Simulation summary

HSE06+BSE gives LiTlZrF6 (space group P312) (+3% biaxial strain in the (0001) plane, other dimensions held) a binding energy of the lowest zero-momentum exciton of 2.261 eV, an energy of the first bright exciton of 4.965 eV and a BSE refractive index at 589 nm of 1.669.

r²SCAN+rVV10 shifted to the HSE06 gap gives tetragonal Cs₄BiSbCl₁₂ (space group I4₁/amd, no. 141) a real part of the refractive index at 589 nm with the electric field perpendicular to c of 1.76 and a real part of the refractive index for E ∥ c at 589 nm of 1.81.

r2SCAN gives orthorhombic Ba₃Au₉Sn₂ (space group Immm, no. 71) a volume-normalized absorption cross section of a small nanosphere in water (400–700 nm) of 25 μm²/μm³ and a volume-normalized absorption cross section of a small nanosphere in water (700–1350 nm) of 4.8 μm²/μm³.

r²SCAN+U and HSE06 gives Ni2V2O7 (space group C2/m) a wavenumber of the most intense infrared band of 743 cm^-1, an intensity of the strongest infrared line of 3652 km/mol, a ΣI_IR of 15567 km/mol and a highest infrared-active longitudinal optical mode frequency of 1045 cm^-1.

r2SCAN predicts that Ca6Ge2ON (space group Fm-3m) has a net magnetic moment μ of 0.0 μ_B/atom.

r²SCAN+rVV10 gives monoclinic Y₄Sb₂AsSe (space group P2/m, no. 10) an average Bader volume per Y atom of 16.3 Å^3, an average Bader volume per Sb atom of 40.2 Å^3, an average Bader volume per As atom of 34.9 Å^3 and an average Bader volume per Se atom of 33.3 Å^3.

r2SCAN gives orthorhombic Nb₂SiO₅ (space group Fdd2, no. 43) a volume per atom of 13 Å3/atom.

r2SCAN predicts that Pr2Mn3Cu9As7 (space group P-6) has an electric field gradient V_zz at Mn of -1.24 ×10²¹ V/m², an asymmetry parameter η of the Mn EFG tensor of 0.01, an absolute value of eQV_zz/h at the manganese nucleus of 9.86 MHz and a highest Mn NQR frequency of 2.96 MHz.

r²SCAN with HSE06 band edges gives a F atom occupying a Se lattice site (FSe) in olivine-type Mg₂SiSe₄ (Wyckoff position 4c at (0.41, 0.25, 0.26)) a FWHM at 300 K of the luminescence from hole capture by a centre of charge -1 of 0.48 eV.

HSE06 + spin-orbit coupling gives electron carriers in monoclinic AgPtF₅ (space group C2/c, no. 15) a maximum PF/τ at 300 K of 23 ×10¹⁰ W/(m K² s), a maximum PF/τ at 600 K of 36 ×10¹⁰ W/(m K² s) and a maximum PF/τ at 900 K of 45 ×10¹⁰ W/(m K² s).

r2SCAN gives cubic LaNiSi (space group P2₁3, no. 198) an absolute value of eQV_zz/h at the nickel nucleus of 8.84 MHz, a highest Ni NQR frequency of 4.42 MHz, an electric field gradient V_zz at Si of 2.57 ×10²¹ V/m² and an asymmetry parameter η of the Si EFG tensor of 0.00.

r²SCAN + spin-orbit coupling predicts that hole transport in tetragonal Rh₂UO₆ (space group P4₂/mnm, no. 136) (remark: The undoped crystal's own electrons and holes change the coefficient by 10 μV/K or more up to 10¹⁹ per cm³ at 600 K and up to 10²⁰ at 900 K, and the second set's often at heavier doping and lower temperature too. Those values hang on the gap, and on giving electrons and holes the same relaxation time. r2SCAN usually makes a gap too narrow. HSE06 gives these bands a gap of 1.96 eV) has an absolute Seebeck coefficient S(T = 900 K) at doping level N = 1e+18 cm⁻³ of 337 uV/K, an absolute Seebeck coefficient S(T = 900 K) at doping level N = 1e+19 cm⁻³ of 337 uV/K, an absolute Seebeck coefficient S(T = 900 K) at doping level N = 1e+20 cm⁻³ of 331 uV/K and an absolute Seebeck coefficient S(T = 900 K) at doping level N = 1e+21 cm⁻³ of 219 uV/K.